Calculations on InIrPdSc (F-43m) with r2SCAN yield a 5s-projected electron count per In site in the occupied bands of 1.1, a DOS-weighted average of E − EF over occupied In 5s states of -6.68 eV, a 5p-projected electron count per In site in the occupied bands of 2.3 and a DOS-weighted average of E − EF over occupied In 5p states of -3.61 eV.
Calculations on O2P2Sr5 (Pnma) with r2SCAN yield a net spin moment of 0.00 μB/atom.
With r2SCAN, we obtain for P3Sr (C2/m) a calculated band gap of 0.00 eV.
With r2SCAN, we obtain for plumbic oxide (PbO2) (Pnma) a net spin moment of 0.00 μB/atom.
Calculations on Be2Si2C3 (I-4m2) with HSE06 yield a calculated band gap of 1.49 eV.
With MS2, we obtain for Li at the Au position (Li_Au) (site 2 of 2) in AgAu6Mg (P-6m2) (1 out of 18) (remark: doubtful: it includes the strain energy of another functional's geometry) a substitutional energy of -0.84 eV.
Calculations on PKU-5 (Al4B6O15) (at 600 K) with r2SCAN yield a phononic part of the thermal conductivity of 6.5 W/(m·K), a phonon thermal conductivity of the isotopically pure crystal of 6.5 W/(m·K), a κph with boundary scattering for 100 nm grains of 4.9 W/(m·K), a phonon thermal diffusivity Dph of 1.9 mm²/s, a constant-volume volumetric heat capacity ρc_v of 3.41 MJ/(m³ K) and a heat-capacity-weighted anharmonic phonon linewidth as a percentage of frequency of 1.9.
Calculations on N on Te's site in K2Te (Fm-3m) with r²SCAN+rVV10 with HSE06 band edges yield a zero-phonon line (ZPL) for hole capture at q = -1 of 2.81 eV, a dFC (hole capture, initial charge state -1) of 0.39 eV, an average phonon energy for hole capture in charge state -1 of 16 meV, a lower-bound Huang-Rhys factor for capture of a hole by the defect with charge -1 of 24.6, a classical barrier for nonradiative hole capture in charge state -1 of 3.75 eV and a free-to-bound emission peak (radiative hole capture, initial q = -1) of 2.42 eV.
Calculations on Sr2MgRhO6 (I4/m) with r²SCAN+SOC yield a magnetocrystalline anisotropy constant of 0.47 MJ/m³ and a MCA energy of 0.36 meV per magnetic atom.
Calculations on PtN2O2 (R-3m) with BEEF-vdW (remark: without LO-TO splitting) yield a maximum zone-center phonon frequency (no LO-TO splitting) of 2438 1/cm.
Calculations on SrPb3Se4 (Pm-3m) (temperature: 900, bands: hse06, carriers: electrons, doping: 19) with r²SCAN's bands fitted to HSE06's (with spin-orbit coupling) yield an input bandgap (HSE06+SOC) of 0.25 eV.
Calculations on a self-trapped electron in Bi2O7Si2 (C2/m) with r2SCAN yield a depth of the level below the bottom of the conduction band of 2.34 eV and a lattice distortion energy of 1.84 eV.
With r2SCAN, we obtain for the AlFeSi2 (100) surface (Cmcm) (AlFeSi2 termination above AlFeSi2) a scalar surface stress ½ Tr f (positive if tensile) of 0.8 N/m.
Calculations on Ba3Ti2VO8 (P-3m1) with r²SCAN+U yield a bulk/shear modulus ratio of 1.87, a compressional wave velocity of 5.45 km/s, a transverse elastic wave velocity vt of 3.04 km/s, a vm of 3.39 km/s, a characteristic Debye temperature Θ of 404 K and a theoretical minimum κL of 1.0 W/(m·K).
With HSE06, we obtain for CaAl2Se2S2 (Ama2) a calculated band gap of 4.04 eV.
With r2SCAN, we obtain for AsCaSY (R3m) a shear modulus G of 46.7 GPa, a tensile modulus of 113 GPa, a Poisson's ratio of 0.21, a calculated density of 4.04 g/cc, a bulk modulus (K) of 66.1 GPa and an elastic anisotropy index Aᵁ of 0.16.
With r²SCAN+rVV10, we obtain for As2Ba2Zn (P21/c) a 5p-projected electron count per Ba site in the occupied bands of 6.0, a DOS-weighted average of E − E_VBM over occupied Ba 5p states of -13.04 eV, a 3d-projected electron count per Zn site in the occupied bands of 10, a DOS-weighted average of E − E_VBM over occupied Zn 3d states of -7.01 eV, a 4s-projected electron count per As site in the occupied bands of 1.8 and a DOS-weighted average of E − E_VBM over occupied As 4s states of -9.53 eV.
Calculations on AgCl5V (C2/c) with r²SCAN+U+rVV10 yield a Bader volume averaged over Ag sites of 22.1 Å3, a Bader volume averaged over V sites of 9.8 Å3 and a Bader volume averaged over Cl sites of 33.0 Å3.
Calculations on ordered Sr2.5Ca2.5Mg (C2/m) with r2SCAN yield a second-order elastic constant C44 of 14.0 GPa, a second-order elastic constant C55 of 13.8 GPa, a second-order elastic constant C66 of 7.2 GPa, a second-order elastic constant C15 of 1.8 GPa, a second-order elastic constant C25 of 0.2 GPa and a second-order elastic constant C35 of 0.5 GPa.
Calculations on GaNi2Y2 (Cmmm) with r2SCAN yield an imaginary part of the interband dielectric function at 3 eV of 11 and an imaginary part of the interband dielectric function at 5 eV of 6.6.
With r²SCAN+rVV10, we obtain for the Al5NiPd4 (110) surface (P4/mmm) (6.3 Å thick) a surface energy of 1.64 J/m².
With r²SCAN+SOC, we obtain for holes in AgFSeSr (P4/nmm) a Seebeck coefficient at 900 K and a carrier concentration of 1e+18 cm⁻³ of 717 μV K⁻¹, a Seebeck coefficient at 900 K and a carrier concentration of 1e+19 cm⁻³ of 520 μV K⁻¹, a Seebeck coefficient at 900 K and a carrier concentration of 1e+20 cm⁻³ of 324 μV K⁻¹ and a Seebeck coefficient at 900 K and a carrier concentration of 1e+21 cm⁻³ of 145 μV K⁻¹.
With HSE06, we obtain for P2S6Sr2 (P21/c) an electronic part of the relative permittivity (εel) of 4.39, a refractive index of 2.10, a linear birefringence of 0.037, a reflectance R (hν < Eg) of 0.125 and an αe of 30.7 Å³ per formula unit.
Calculations on FeB-type TiSi (Pnma) (+1.6% biaxial strain in the (100) plane, other dimensions held) with PBEsol yield a lowest ω_opt(Γ) (< 0 if imaginary) of 165.1 1/cm.
With r2SCAN, we obtain for AgGdGe (P-62m) a m_spin(Gd) of 7.10 Bohr magnetons.
With r²SCAN+rVV10, we obtain for Ge4S6Si (Cc) a bulk/shear modulus ratio of 2.43, a compressional wave velocity of 2.98 km/s, a transverse elastic wave velocity vt of 1.54 km/s, a vm of 1.72 km/s, a characteristic Debye temperature Θ of 179 K and a theoretical minimum κL of 0.41 W/(m·K).
Calculations on an In0.1875Al0.8125As0.875Sb0.125/InxGa1−xAs (x = 0.4375) heterostructure, coherently strained to (001)-oriented InP with HSE06+SOC yield an electron barrier from In0.1875Al0.8125As0.875Sb0.125 into In0.4375Ga0.5625As of -0.805 eV, a hole barrier from In0.1875Al0.8125As0.875Sb0.125 into In0.4375Ga0.5625As of -0.245 eV, a calculated band gap Eg of In0.1875Al0.8125As0.875Sb0.125 of 1.677 eV and a calculated band gap Eg of In0.4375Ga0.5625As of 0.627 eV.
With r²SCAN+U+rVV10, we obtain for Br12Cr3Cs4Na (Im-3m) a heat of formation of -1.54 eV atom⁻¹.
With r²SCAN+U, we obtain for TlFeP3O9 (P1) a 6s-projected electron count per Tl site in the occupied bands of 2.0, a DOS-weighted average of E − E_VBM over occupied Tl 6s states of -3.90 eV, a 6p-projected electron count per Tl site in the occupied bands of 0.4, a DOS-weighted average of E − E_VBM over occupied Tl 6p states of -5.61 eV, a 3d-projected electron count per Fe site in the occupied bands of 6.1 and a DOS-weighted average of E − E_VBM over occupied Fe 3d states of -3.25 eV.
With r2SCAN, we obtain for CaMnRhGe2 (I-4m2) a bulk elastic modulus of 95 GPa.
Calculations on Na2NpSe4Sn (P2/m) with r²SCAN+rVV10 yield a hole effective mass at 4° from the normal to the ab plane of 0.39 m_e, an effective hole mass parallel to b of 1.7 m_e and a m* of holes at 4° from the a-axis of 4.2 m_e.
Calculations on AlMn2Ta (P4/mmm) with r2SCAN yield a PDOS(EF) of manganese 3d orbitals per eV per atom of Mn of 0.61, a PDOS(EF) of tantalum 5d orbitals per eV per atom of Ta of 0.60 and a PDOS(EF) of aluminum 3p orbitals per eV per atom of Al of 0.24.